We ran r²SCAN with spin-orbit coupling on RaHfSe3 (P63/mmc) and found that its inversion energy by r2SCAN (negative if inverted) is -0.04 eV.